Formula	Symmetry	Theory	Result
Bi₂S₆O₂₁	P1̄, triclinic	r²SCAN+rVV10	hole eff. mass (2° from [101̄]) 15 m0; hole effective mass perpendicular to the ac plane 43 m0
CsAg₂F₆	R3̄, rhombohedral	DFT (r2SCAN)	valence-band hole effective mass within the ab plane 8.9 m0; hole effective mass along the c axis 1.6 m0